hexagonal Mn in P63/mmc by vdW-DF3-opt1 => unit cell volume 62.35 Å³, number of atoms in the cell 6, volume per atom 10.39 Å³